Simulation summary

When CsLiFe2S4 (Cm) is calculated with r2SCAN, the conventional cell volume is 455.0 Å³ and the number of formula units Z is 2. We ran r2SCANh on AgNbO3 (R3c) and found that its cell volume V (hexagonal axes) is 366.0 Å³, its number of atoms in the cell is 30 and its volume per atom is 12.20 Å³. When Rb$_{2}$RuONBr$_{5}$ (No. 62) is calculated with r2SCAN+rVV10, the unit-cell volume (Z = 4) is 1108 Å³. When zinc-blende CoN is calculated with PET-OMAD-S (machine-learned potential), the volume of the conventional unit cell (8 atoms) is 73.75 Å³.